At the DFT-r2SCAN level, ordered Hg$_{0.5}$Cd$_{0.5}$Se$_{0.5}$S$_{0.5}$ (R3m, no. 160) shows an E$_f$ of -0.51 eV per atom.
At the DFT-r2SCAN level, KHgNO$_3$Cl$_2$ (P6$_3$/mmc, no. 194) shows an E$_f$ of -0.94 eV per atom.
According to PBEsol+D3, HgZnTe2 (P3m1) (remark: doubtful: it includes the strain energy of another functional's geometry) has an E$_f$ of -0.19 eV per atom.
According to DFT-PBEsol, TaV$_2$ Laves phase (Fd-3m, no. 227) has an E$_f$ of -0.11 eV per atom.